First-principles data

When GeIBr (space group #31) is calculated with LDA, the frequency of the lowest Γ-point optical mode (negative values denote imaginary frequencies) is 32.62 cm^-1.